Computed values

At the r2SCAN+rVV10 level, monoclinic PbSnO3 (C2/m) shows a shortest distance from Sn to its first shell of neighbours of 2.037 Å and a longest distance from Sn to its first shell of neighbours of 2.169 Å.